Simulation summary

niobium digermanide (NbGe2) (space group I4/mmm), (001)-plane biaxial strain: +0.75% | r2SCAN | strain along the (001) plane normal -0.321 %
B2AsN (space group P-4m2), +1% biaxial strain in the (001) plane | HSE06 | strain along the (001) plane normal -0.451 %
U2Rh2Sn (space group P4/mbm), +3% biaxial strain in the (001) plane | PBEsol | strain along the (001) plane normal -3.905 %
Ba2SrRuO6 (space group I4/m), (001)-plane biaxial strain: -1% | r2SCAN (remark: not the ground state) | strain along the (001) plane normal 0.763 %
YScV2O8 (space group I-4), +0.75% biaxial strain in the (001) plane | r2SCAN | strain along the (001) plane normal -0.707 %
BeO (space group P42/mnm), +1% biaxial strain in the (001) plane | PBEsol | strain along the (001) plane normal -0.476 %